Computed values

According to DFT-PBEsol, MgAgAs (space group F-43m) has a unit cell volume of 238.0 Å³, a number of atoms in the cell of 12 and a volume per atom of 19.84 Å³.

According to DFT-r2SCAN, Ga2Ag2SSe3 (space group C2) has a unit cell volume (16 atoms) of 382.4 Å³.

According to r²SCAN+rVV10, CdHfN2 (space group I41/amd) has a unit cell volume (16 atoms) of 201.5 Å³.

At the r²SCAN+rVV10 level, zirconium disulfide (space group I4/m) shows a unit cell volume (Z = 8) of 643.7 Å³.

At the DFT-HSE06 level, MoWO6 (space group Amm2) shows a unit cell volume of 224.5 Å³ and a number of formula units Z of 2.

At the DFT-r2SCAN level, NaCu2Ga8 (space group I4/mmm) shows a unit cell volume (22 atoms) of 382.8 Å³ and a volume per atom of 17.40 Å³.

According to PET-OMat-S (machine-learned potential), NbCs3O2S2 (space group Imm2) has a unit cell volume (Z = 2) of 612.1 Å³.

According to DFT-r2SCAN, BiAgSr (space group P63mc) has a unit cell volume of 180.6 Å³ and a number of atoms in the cell of 6.

At the PET-OMat-S (machine-learned potential) level, CoN (space group F-43m) shows a unit cell volume of 76.71 Å³, a number of formula units Z of 4 and a volume per atom of 9.588 Å³.

According to DFT-r2SCAN, Co2CuS3 (space group C2221) has a unit cell volume of 415.9 Å³ and a number of formula units Z of 4.

At the HSE06+D3 level, C28H16N2 (space group C2/c) shows a unit cell volume (Z = 4) of 1907 Å³.

According to r²SCAN+rVV10, HgMg4S2Se3 (space group R3m) has a unit cell volume (hexagonal axes) of 754.7 Å³ and a number of atoms in the cell of 30.

According to DFT-HSE06, Ta2LiNaS4 (space group P-3m1) has a unit cell volume (8 atoms) of 132.0 Å³.

According to DFT-r2SCAN, HfPtZn11 (space group C2/m) has a unit cell volume (26 atoms) of 381.7 Å³.

According to AM05, BiLiCa (space group P63/mmc) has a unit cell volume (Z = 2) of 152.9 Å³.

At the DFT-r2SCAN level, Ni4SiGe (space group P-6m2) shows a unit cell volume of 66.47 Å³ and a number of formula units Z of 1.